Calculated properties

| formula | symmetry | method | result |
|---|---|---|---|
| UPt | Cmcm | r²SCAN | elastic constant (C11) 157 GPa; elastic constant (C12) 101 GPa; elastic constant (C13) 108 GPa; elastic constant (C22) 149 GPa; elastic constant (C23) 88.6 GPa; elastic constant (C33) 151 GPa |
| Sc2Mg3Al3 | No. 6 | r²SCAN | elastic constant (C11) 145 GPa; elastic constant (C12) 32.5 GPa; elastic constant (C13) 32.1 GPa; elastic constant (C22) 116 GPa; elastic constant (C23) 42.8 GPa; elastic constant (C33) 115 GPa |
| TbB2 | P6/mmm | r²SCAN | elastic constant (C11) 355 GPa; elastic constant (C12) 50.9 GPa; elastic constant (C13) 86.9 GPa; elastic constant (C33) 356 GPa; elastic constant (C44) 168 GPa |
| C11H11CaNO7 | No. 2 | r²SCAN+rVV10 | elastic constant (C45) 2.0 GPa; elastic constant (C46) 2.8 GPa; elastic constant (C56) 0.8 GPa |
| C15H11AgCl3N5O3 | No. 2 | r²SCAN+rVV10 | elastic constant (C45) -5.1 GPa; elastic constant (C46) -3.2 GPa; elastic constant (C56) 1.3 GPa |
| WP4 | No. 15 | r²SCAN | elastic constant (C46) -6.3 GPa |
| SrInAs | Pnma | r²SCAN+rVV10 | elastic constant (C44) 28.7 GPa; elastic constant (C55) 25.4 GPa; elastic constant (C66) 24.5 GPa |
| KInBr3 | No. 147 | r²SCAN+rVV10 | elastic constant (C11) 27.3 GPa; elastic constant (C12) 11.6 GPa; elastic constant (C13) 11.5 GPa; elastic constant (C33) 29.3 GPa; elastic constant (C44) 8.4 GPa; elastic constant (C14) 2.6 GPa |
| FeZnGe | No. 47 | r²SCAN | elastic constant (C11) 176 GPa; elastic constant (C12) 67.2 GPa; elastic constant (C13) 67.6 GPa; elastic constant (C22) 228 GPa; elastic constant (C23) 9.0 GPa; elastic constant (C33) 168 GPa |
| In2RhS4 | Imma | r²SCAN | elastic constant (C44) 40.3 GPa; elastic constant (C55) 29.3 GPa; elastic constant (C66) 15.4 GPa |
| CrCo2Zn | P4/mmm | r²SCAN | elastic constant (C11) 218 GPa; elastic constant (C12) 81.1 GPa; elastic constant (C13) 129 GPa; elastic constant (C33) 169 GPa; elastic constant (C44) 142 GPa; elastic constant (C66) 121 GPa |
| LaMg6Ge2 | No. 123 | r²SCAN | elastic constant (C11) 99.6 GPa; elastic constant (C12) 32.8 GPa; elastic constant (C13) 29.4 GPa; elastic constant (C33) 89.6 GPa; elastic constant (C44) 33.7 GPa; elastic constant (C66) 47.7 GPa |
| SrPt4Zn8 | No. 139 | r²SCAN | elastic constant (C11) 204 GPa; elastic constant (C12) 62.0 GPa; elastic constant (C13) 77.1 GPa; elastic constant (C33) 261 GPa; elastic constant (C44) 36.4 GPa; elastic constant (C66) 21.8 GPa |
| V6Ni16Si7 | No. 225 | r²SCAN | elastic constant (C11) 332 GPa; elastic constant (C12) 136 GPa; elastic constant (C44) 112 GPa |
| Y2Rh2Ga | Immm | r²SCAN | elastic constant (C11) 179 GPa; elastic constant (C12) 97.9 GPa; elastic constant (C13) 95.9 GPa; elastic constant (C22) 196 GPa; elastic constant (C23) 52.0 GPa; elastic constant (C33) 169 GPa |
| SrNb2O6 (strontium metaniobate) | No. 55 | r²SCAN | elastic constant (C11) 189 GPa; elastic constant (C12) 112 GPa; elastic constant (C13) 113 GPa; elastic constant (C22) 128 GPa; elastic constant (C23) 60.5 GPa; elastic constant (C33) 352 GPa |
| wurtz-kesterite Li2CoSnS4 | - | r²SCAN and PBEsol+U | elastic constant (C11) 79.2 GPa; elastic constant (C12) 24.8 GPa; elastic constant (C13) 25.4 GPa; elastic constant (C22) 71.7 GPa; elastic constant (C23) 33.6 GPa; elastic constant (C33) 61.0 GPa |
| Ti5IrGa2 | No. 139 | r²SCAN | elastic constant (C11) 250 GPa; elastic constant (C12) 98.8 GPa; elastic constant (C13) 118 GPa; elastic constant (C33) 188 GPa; elastic constant (C44) 94.4 GPa; elastic constant (C66) 54.4 GPa |
| Sr3Au4In7 | C2/m | r²SCAN | elastic constant (C11) 101 GPa; elastic constant (C12) 40.0 GPa; elastic constant (C13) 37.3 GPa; elastic constant (C22) 97.6 GPa; elastic constant (C23) 49.6 GPa; elastic constant (C33) 86.4 GPa |
| Ca2PdZn3Ga4 | No. 115 | r²SCAN | elastic constant (C11) 107 GPa; elastic constant (C12) 32.2 GPa; elastic constant (C13) 61.0 GPa; elastic constant (C33) 115 GPa; elastic constant (C44) 29.3 GPa; elastic constant (C66) 27.1 GPa |
| YRuAl11 | No. 12 | r²SCAN | elastic constant (C11) 185 GPa; elastic constant (C12) 60.0 GPa; elastic constant (C13) 67.9 GPa; elastic constant (C22) 198 GPa; elastic constant (C23) 75.7 GPa; elastic constant (C33) 143 GPa |
| Cu2Sb | P4/nmm | r²SCAN | elastic constant (C11) 153 GPa; elastic constant (C12) 60.2 GPa; elastic constant (C13) 81.6 GPa; elastic constant (C33) 177 GPa; elastic constant (C44) 43.8 GPa; elastic constant (C66) 30.1 GPa |
| Ni4AgAl5 | P4/mmm | r²SCAN | elastic constant (C11) 225 GPa; elastic constant (C12) 123 GPa; elastic constant (C13) 129 GPa; elastic constant (C33) 184 GPa; elastic constant (C44) 100 GPa; elastic constant (C66) 113 GPa |
| Na4GeO4 (sodium orthogermanate) | No. 2 | r²SCAN | elastic constant (C45) 2.4 GPa; elastic constant (C46) 0.2 GPa; elastic constant (C56) 0.9 GPa |